DFT results

With r2SCAN, we obtain for tetragonal MnPt12Cu3 (P4/mmm) a distance to the convex hull of 4 meV atom⁻¹, an E_coh per atom of 5.42 eV per atom, a DOS at the Fermi level of 0.78 per eV per atom, a Sommerfeld parameter γ from the bare DOS at E_F of 29.4 mJ/(mol K²), a crystallographic density D_x of 18.44 g cm⁻³ and a formation energy E_f calculated with spin–orbit coupling (SOC) of -0.213 eV per atom.
Calculations on tetragonal Sr2Pd4ZnSi3 (P-4m2) with r2SCAN yield a distance to the convex hull of 17 meV atom⁻¹, an E_coh per atom of 4.27 eV per atom, a DOS at the Fermi level of 0.49 per eV per atom, a Sommerfeld parameter γ from the bare DOS at E_F of 11.6 mJ/(mol K²) and a crystallographic density D_x of 6.65 g cm⁻³.
Calculations on Co3Ni (Pm-3m) (at 1.5 GPa) with PBEsol+DMFT yield a Sommerfeld parameter γ of 78.64 mJ/(mol K²).
With r2SCAN, we obtain for orthorhombic Sr4PdGa3 (Pmm2) a distance to the convex hull of 21 meV atom⁻¹, an E_coh per atom of 3.00 eV per atom, a DOS at the Fermi level of 0.61 per eV per atom, a Sommerfeld parameter γ from the bare DOS at E_F of 11.44 mJ/(mol K²) and a crystallographic density D_x of 4.56 g cm⁻³.
With PBEsol+DMFT, we obtain for tetragonal LaRh2B2C (I4/mmm) a Sommerfeld parameter γ of 4.686 mJ/(mol K²).
Calculations on tetragonal CsRh2As2 (I4/mmm) with PBEsol+DMFT yield a Sommerfeld parameter γ of 3.670 mJ/(mol K²).
Calculations on Ti2MnFe (P4/mmm) (P4/mmm order with 33% unlike pairs) with PBEsol+DMFT yield a Sommerfeld parameter γ of 13.780 mJ/(mol K²).
With PBEsol+DMFT, we obtain for a nanosheet of monoclinic FeCoTe4 (P2/m) (2 monolayers) a Sommerfeld parameter γ of 45.606 mJ/(mol K²).
With r2SCAN, we obtain for monoclinic NiPd2Pt6 (C2/m) a distance to the convex hull of 13 meV atom⁻¹, an E_coh per atom of 5.27 eV per atom, a DOS at the Fermi level of 1.16 per eV per atom, a Sommerfeld parameter γ from the bare DOS at E_F of 24.57 mJ/(mol K²), a crystallographic density D_x of 17.96 g cm⁻³ and a formation energy E_f calculated with spin–orbit coupling (SOC) of -0.051 eV per atom.
With a learned potential, quasi-harmonic to first order, at constant pressure, without any electrons' part, on a structure that the potential relaxed and DFT didn't, we obtain for cubic SiB2S3 (Im-3) a molar heat capacity C_p at 300 K using a machine-learning force field of 103.8 J/(mol K).
With r2SCAN, we obtain for tetragonal Ti2Pt9Sn (P4/mmm) a distance to the convex hull of 0.0 meV atom⁻¹, an E_coh per atom of 6.07 eV per atom, a DOS at the Fermi level of 0.27 per eV per atom, a Sommerfeld parameter γ from the bare DOS at E_F of 7.6 mJ/(mol K²), a crystallographic density D_x of 17.6 g cm⁻³ and a formation energy E_f calculated with spin–orbit coupling (SOC) of -0.726 eV per atom.
With r2SCAN, we obtain for cubic LiEu2(CN2)Br3 (Fd-3m) a constant-volume heat capacity at 50 K of 84.6 J/(mol K), a constant-volume heat capacity at 100 K of 136.8 J/(mol K), a constant-volume heat capacity at 200 K of 175.5 J/(mol K), a constant-volume heat capacity at 298 K of 190.8 J/(mol K), a constant-volume heat capacity at 600 K of 207.9 J/(mol K) and a constant-volume heat capacity at 1000 K of 216.0 J/(mol K).
With r2SCAN, we obtain for orthorhombic Sr2Ag5Ga5 (Pmmm) a distance to the convex hull of 51 meV atom⁻¹, an E_coh per atom of 2.96 eV per atom, a DOS at the Fermi level of 0.35 per eV per atom, a Sommerfeld parameter γ from the bare DOS at E_F of 9.8 mJ/(mol K²) and a crystallographic density D_x of 7.25 g cm⁻³.
Calculations on monoclinic Ag2ReCl7 (C2/c) with r2SCAN+rVV10 yield a distance to the convex hull of 61 meV atom⁻¹, an E_coh per atom of 3.08 eV per atom, a DOS at the Fermi level of 0.30 per eV per atom, a Sommerfeld parameter γ from the bare DOS at E_F of 7.0 mJ/(mol K²), a crystallographic density D_x of 4.19 g cm⁻³ and a formation energy E_f calculated with spin–orbit coupling (SOC) of -0.725 eV per atom.
With r2SCAN+rVV10, we obtain for CaInTe2 (P4/mmm) a distance to the convex hull of 58 meV atom⁻¹, an E_coh per atom of 3.59 eV per atom, a DOS at the Fermi level of 0.28 per eV per atom, a Sommerfeld parameter γ from the bare DOS at E_F of 2.64 mJ/(mol K²), a crystallographic density D_x of 5.47 g cm⁻³ and a formation energy E_f calculated with spin–orbit coupling (SOC) of -1.117 eV per atom.
Calculations on tetragonal NiPd5 (P4/mmm) with r2SCAN yield a distance to the convex hull of 2 meV atom⁻¹, an E_coh per atom of 4.21 eV per atom, a DOS at the Fermi level of 1.11 per eV per atom, a Sommerfeld parameter γ from the bare DOS at E_F of 15.78 mJ/(mol K²) and a crystallographic density D_x of 11.44 g cm⁻³.